Computed values

formula; symmetry; system; theory; remark; result
monoclinic HfO2; -; scandium–zirconium complex (ScHf–ZrHf); HSE06; -; "(+/0) defect level above the top of the valence band 0.27 eV; (+/0) defect level below the bottom of the conduction band 5.42 eV; (0/-) defect level above the top of the valence band 0.54 eV; (0/-) defect level below the bottom of the conduction band 5.15 eV"
orthorhombic InZn2PN4; No. 31; -; r²SCAN; -; "κL along the highest-κ direction at room temperature (r2SCAN, BTE) 31.46 W m-1 K-1; relative increase in r²SCAN κ_lat at room temperature on removing phonon-isotope scattering 2.68 %"
rhombohedral CoLa2Sr; No. 166; -; r²SCAN; -; enthalpy of formation 0.1 eV/atom
monoclinic NbTa2Ti8; No. 12; -; r²SCAN; -; "average Bader volume of Ti 14.0 Å^3; average Bader volume of Ta 27.6 Å^3; average Bader volume of Nb 26.5 Å^3"
amorphous Ti–La–Nb–O (26.6 at.% Ti, 4.4 at.% La, 2.7 at.% Nb and 66.4 at.% O); -; -; r²SCAN+rVV10; a learned potential made the glass; "clamped-ion relative permittivity 5.38; static relative permittivity 30.7"
cubic InAuLaSr; No. 216; barium-on-lanthanum substitution (BaLa), 1 in every 8 substituted; r²SCAN; -; "a 7.829 Å; avg. dopant–NN distance (8 neighbors) 3.544 Å; relative change in volume per atom 1.381 %"
trigonal Sr2BaSb2; No. 164; holes; HSE06 + spin-orbit coupling; -; "highest power factor normalised by the relaxation time at room temperature 7.9 ×10¹⁰ W/(m K² s); highest power factor normalised by the relaxation time at 600 K 17 ×10¹⁰ W/(m K² s); highest power factor normalised by the relaxation time at 900 K 23 ×10¹⁰ W/(m K² s)"
tetragonal Nb2CrO6; No. 136; -; HSE06; -; theoretical Eg 1.0 eV
4H SiC(11-20) grown on hexagonal CdSe(11-20); -; -; r²SCAN+rVV10 with HSE06 band edges; -; "valence band offset Ev(SiC) − Ev(CdSe) -0.45 eV; conduction band offset Ec(SiC) − Ec(CdSe) 1.23 eV"
GdPtP; P-6m2; (0001) surface, ending in half a plane of Gd over PtP; r²SCAN; -; mean in-plane tensile surface stress -0.3 N/m
orthorhombic Bi2Ti; No. 70; -; r²SCAN; -; volume per atom 24 A^3/atom
orthorhombic RaSbO2At; No. 63; -; r²SCAN+rVV10; -; "n(At 6p) per atom summed over filled states 5.7; centroid of the occupied At 6p PDOS (E_VBM = 0) -1.34 eV"
monoclinic TiGeSi; No. 15; -; r²SCAN; -; "elastic stiffness C44 74.0 GPa; elastic stiffness C55 101 GPa; elastic stiffness C66 106 GPa; elastic stiffness C15 1.5 GPa; elastic stiffness C25 -4.7 GPa; elastic stiffness C35 -5.8 GPa"
triclinic C11H18N2Sn; No. 2; -; r²SCAN+rVV10; -; "elastic stiffness C44 6.4 GPa; elastic stiffness C55 4.8 GPa; elastic stiffness C66 9.3 GPa; elastic stiffness C14 0.2 GPa; elastic stiffness C15 0.4 GPa; elastic stiffness C16 -2.9 GPa"
tetragonal NiY4B14; No. 128; -; r²SCAN; -; "real relative permittivity (n² − k²) at 633 nm 0.16; dielectric loss factor ε″ at 633 nm wavelength 13"
rhombohedral Ru3Ti2As2; No. 160; (01-12) surface plane, top layer half a plane of Ru, then 2 Ti, from the bulk band edges; r²SCAN; -; E_vac − E_VBM 3.7 eV
orthorhombic CaMn2O9P2; No. 62; -; HSE06; -; theoretical Eg 1.9 eV
cubic Cu4PdEr; No. 216; -; r²SCAN; metallic, and in good metals electrons carry most of the heat; "Pugh's ratio B/G 2.90; longitudinal wave speed cL 4.41 km s⁻¹; transverse acoustic velocity 2.14 km s⁻¹; average sound speed v_avg 2.41 km s⁻¹; T_Debye 297 K; minimum lattice thermal conductivity κ_min 0.83 W m-1 K-1"
Hf2Ni2GaSb; I-42d; -; HSE06; -; enthalpy of formation -0.8 eV/atom
tetragonal SnPd6Te2; No. 107; -; r²SCAN; -; theoretical Eg 0.0 eV
TlCuMnS3; P21/m; -; r²SCAN; -; bandgap calculated with spin–orbit coupling (SOC) 0.00 eV
trigonal MgCa2O3; No. 164; holes; r²SCAN + spin-orbit coupling; -; "S (600 K, doping 1e+18 cm⁻³) 710 μV K⁻¹; S (600 K, doping 1e+19 cm⁻³) 513 μV K⁻¹; S (600 K, doping 1e+20 cm⁻³) 323 μV K⁻¹; S (600 K, doping 1e+21 cm⁻³) 165 μV K⁻¹"
monoclinic C4H10Cl2GaN; No. 14; -; r²SCAN+rVV10; -; "principal EFG component Vzz at the N site 3.58 ×10²¹ V/m²; ηQ(N) 0.91; absolute value of the nuclear quadrupole coupling constant of nitrogen 1.77 MHz; highest ν_NQR(N) 1.73 MHz; principal EFG component Vzz at the Ga site 3.52 ×10²¹ V/m²; ηQ(Ga) 0.93"
tetragonal BiLa5Te4; No. 139; -; r²SCAN+rVV10; -; "position of the reflectivity dip 720 nm; reflectance at the dip minimum 21 %"